{"formula": "Fe6GaSi", "sg": "P4/mmm", "xc": "r²SCAN", "resistivity–mean free path product along the worst axis [×10⁻¹⁶ Ω m²]": 9.54, "transport spin polarization Pt [%]": 70}
{"formula": "YCuGe3", "sg": "P2/m", "xc": "r²SCAN", "resistivity–mean free path product along the worst axis [×10⁻¹⁶ Ω m²]": 61.1}
{"formula": "CaMgAg6", "sg": "Pmm2", "xc": "r²SCAN", "resistivity–mean free path product along the worst axis [×10⁻¹⁶ Ω m²]": 15.7}
{"formula": "Pd2ZrGe", "sg": "Cmcm", "xc": "r²SCAN", "resistivity–mean free path product along the worst axis [×10⁻¹⁶ Ω m²]": 17.0}
{"formula": "La3Pt8Sb", "sg": "R3m", "xc": "r²SCAN", "resistivity–mean free path product along the worst axis [×10⁻¹⁶ Ω m²]": 35.7}
{"formula": "Sr2Ir3PtSi4", "sg": "P-4m2", "xc": "r²SCAN", "resistivity–mean free path product along the worst axis [×10⁻¹⁶ Ω m²]": 42.4}
{"formula": "Sc2Ni3Ge5", "sg": "Cmc21", "xc": "r²SCAN", "resistivity–mean free path product along the worst axis [×10⁻¹⁶ Ω m²]": 76.8}
{"formula": "double perovskite Eu2MgIrO6", "xc": "r²SCAN", "resistivity–mean free path product along the worst axis [×10⁻¹⁶ Ω m²]": 59.4, "transport spin polarization Pt [%]": 100}